| crystal | method | dopant supersaturation [eV] |
|---|---|---|
| Ge grown at 450 °C and doped with Tl to 10^17.7 cm⁻³ | VASP (PBEsol with hybrid band edges) | 0.572 |
| Be-doped GaAs (10^17.6 cm⁻³) grown at 600 °C with an anion share of 0.5 | HSE (33% exact exchange) defect and phase energies with PBEsol corrections in mass action | -0.684 |
| GaAs with 50% GaP, doped with 10^18.3 cm⁻³ Be, grown at 800 °C with anion share 0.6 and 10^−1 bar of hydrogen, annealed at 550 °C | HSE (33% exact exchange) defect and phase energies in mass action | -0.433 |
| MoTe2–20% MoSe2 solid solution with 10^20.52 cm⁻³ Ti doping, grown at 710 °C (anion share 0.8) | VASP (PBEsol with hybrid band edges) | 0.659 |